Simulation summary

[rVV10] orthorhombic C10H4F2O2Te (#62): atomic volume = 12.0 Å³/atom
[r²SCAN+rVV10] F-43m ZnS (100) grown on Pa-3 SrN2O6 (100): work of separation = 0.64 J/m², minimum interfacial distance = 2.25 angstrom, interface dipole potential = 1.09 eV
[r²SCAN with spin–orbit coupling] antiperovskite Dy3AlC (remark: The undoped crystal's own electrons and holes change the coefficient by 10 μV/K or more up to 10²⁰ per cm³ at 300 K, up to 10²¹ at 600 K and up to 10²¹ at 900 K, and the second set's often at heavier doping and lower temperature too. Those values, of which some even have their sign reversed, hang on the overlap, and on giving electrons and holes the same relaxation time. r2SCAN can close a real gap. In the DFT code and without spin-orbit coupling, HSE06 gives these bands no gap): ni(300 K) = 9.5e+19 cm^-3, ni(600 K) = 2e+20 cm^-3, ni(900 K) = 3.7e+20 cm^-3
[r2SCAN] Ca6Mg19Al4 (F-43m): net magnetization = 0.00 μB per atom
[r2SCAN] trigonal Nb3V8In (#156): net magnetization = 0.00 μB per atom
[r2SCAN] LaCoAs2 (P4/nmm): mean Bader basin volume V_Bader of La = 21.6 Å³, mean Bader basin volume V_Bader of Co = 12.6 Å³, mean Bader basin volume V_Bader of As = 23.4 Å³
[r2SCAN] rhombohedral SrGa2SnO6 (#148): Vzz(Sr) = -11.8 ×10²¹ V/m², EFG asymmetry parameter η at the Sr site = 0.00, magnitude of the Sr quadrupole coupling constant = 86.8 MHz, Sr NQR frequency ν_NQR (highest line) = 14.5 MHz, Vzz(Ga) = 4.44 ×10²¹ V/m², EFG asymmetry parameter η at the Ga site = 0.00
[r²SCAN+rVV10] cubic Ba6In2NF (#225): elastic shear modulus = 15.3 GPa, E = 39.3 GPa, Poisson's ratio ν = 0.29, density ρ = 5.30 g/cm³, incompressibility K = 30.9 GPa, universal anisotropy factor AU = 0.16
[r2SCAN] Mg3Ir2CuIn3 (P-62m): density of states at the Fermi level = 0.37 per eV per atom
[r2SCAN] Hf2TaIr (P4/mmm): EFG asymmetry parameter η at the Hf site = 0.00, Vzz(Ta) = 25.3 ×10²¹ V/m², EFG asymmetry parameter η at the Ta site = 0.00
[HSE06] monoclinic AcNiF6 (#12): max abs(m) in Ni atomic spheres = 0.84 μ_B
[r2SCAN] SnSbF6 (Fm-3m): unscreened plasma frequency = 2.84 eV, rms band velocity at the Fermi level = 5.15 ×10⁵ m/s, resistivity–mean free path product (ρλ) = 32.9 ×10⁻¹⁶ Ω m²